First-principles data

Crystal; Symmetry; Theory; Remark; Result
Na2ZnSnSSe3; Cm; MS0; -; "volume of the conventional unit cell 404.3 Å³; number of formula units Z 2; volume per atom 25.27 Å³"
Sn3Si5; Amm2; MACE-MPA-0 (machine-learned potential); -; "volume of the conventional unit cell 410.3 Å³; number of formula units Z 2"
Na2Ge2Cl3Br3; P-4m2; GGA-PBEsol; -; "volume of the conventional unit cell 291.0 Å³; number of formula units Z 1; volume per atom 29.10 Å³"
SnO2; P6_222; PBE+D3; -; "volume of the conventional unit cell (9 atoms) 206.2 Å³; volume per atom 22.91 Å³"
AgVOF4; P2_1/c; r2SCAN+rVV10; -; "volume of the conventional unit cell 340.2 Å³; number of formula units Z 4"
wolframite InTaO4; P2/c; HSE; -; "volume of the conventional unit cell 144.7 Å³; number of formula units Z 2"
LiScAuIn; F-43m; GGA-PBEsol; -; volume of the conventional unit cell (Z = 4) 281.3 Å³
Rb2UOS3; Immm; r2SCAN+rVV10; -; "volume of the conventional unit cell 373.9 Å³; number of formula units Z 2"
PdNi3; P63/mmc; r²SCAN; -; volume of the conventional unit cell (Z = 2) 94.28 Å³
BeCdGe2P4; I-42m; r²SCAN; -; "volume of the conventional unit cell 316.0 Å³; number of formula units Z 2; volume per atom 19.75 Å³"
SrCdF4; Cmcm; r²SCAN; -; "volume of the conventional unit cell 417.0 Å³; number of formula units Z 4"
PbTiO3; P2_1/m; HSE; -; volume of the conventional unit cell (10 atoms) 155.9 Å³
LiMg4RhF12; I4_1md; r²SCAN; -; "volume of the conventional unit cell 785.5 Å³; number of atoms in the cell 72"
YCuSb; P-6m2; r²SCAN; -; "volume of the conventional unit cell (21 atoms) 460.7 Å³; volume per atom 21.94 Å³"
Ta; Im-3m; LDA; -; "volume of the conventional unit cell 34.61 Å³; number of atoms in the cell 2"
NaAg(OH)2; C2/m; HSE; -; volume of the conventional unit cell (Z = 2) 136.9 Å³
WAl4; Cm; r2SCANh; -; "volume of the conventional unit cell 473.7 Å³; number of atoms in the cell 30"
Tl2CdGeS4; I-42m; AM05; -; volume of the conventional unit cell (Z = 2) 393.6 Å³
ScBi2SbS6; P1; PET-OMAD-S (machine-learned potential); -; "volume of the conventional unit cell 507.4 Å³; number of atoms in the cell 20"
TbTaO4; C2/c; r²SCAN; -; "volume of the conventional unit cell 296.6 Å³; number of formula units Z 4; volume per atom 12.36 Å³"
Al4Ti3O12; R-3; GGA-PBEsol; -; volume of the conventional unit cell (hexagonal axes, Z = 3) 533.0 Å³
NaLi5As2; P3m1; LDA; -; volume of the conventional unit cell (8 atoms) 133.0 Å³
TeO3; Pnnm; PET-OMat-S+D3(BJ) (machine-learned potential); -; "volume of the conventional unit cell 192.7 Å³; number of formula units Z 4"
Rb3BAs2; C2/c; SevenNet-0 (machine-learned potential); doubtful: it relaxed to a cell whose proportions differ from the given one's by over 8%; "volume of the conventional unit cell (24 atoms) 879.8 Å³; volume per atom 36.66 Å³"
Al2B3N4P; Imm2; GGA-PBEsol; -; volume of the conventional unit cell (Z = 2) 176.6 Å³
NaGeCl3; R3c; r2SCAN+rVV10; -; "volume of the conventional unit cell (hexagonal axes, 30 atoms) 836.7 Å³; volume per atom 27.89 Å³"
Ba2Cu2SSe2; C2/m; r²SCAN; -; "volume of the conventional unit cell 342.5 Å³; number of atoms in the cell 14"
Hf4ZrBN4; I4/m; MACE-MPA-0 (machine-learned potential); -; "volume of the conventional unit cell 241.9 Å³; number of formula units Z 2"
HfTa3Pt8; Immm; r²SCAN; -; volume of the conventional unit cell (Z = 2) 393.5 Å³
vacancy-ordered double perovskite Cs2TeBr6; -; r²SCAN; -; volume of the conventional unit cell (Z = 4) 1353 Å³
high tridymite (SiO2); -; rigid-ion Morse (force field); -; "volume of the conventional unit cell 204.1 Å³; number of atoms in the cell 12"
HgZn3Se3Te; Pmm2; Stillinger-Weber (force field); -; "volume of the conventional unit cell 203.9 Å³; number of formula units Z 1; volume per atom 25.49 Å³"